Computed values

crystal  space group  theory  electron mass (along b) [m_e]  electron mass (along c) [m_e]  electron mass (along a) [m_e]
K5TcO4Cl2  Amm2, orthorhombic  r²SCAN  3.4  4.0  4.8